[HSE] InGa2AlP4 (space group I-42m): V/N = 21.6 Å³ per atom
[BEEF-vdW] AgAu2Cu2Sn (space group P-4m2, #115): V/N = 20.6 Å³ per atom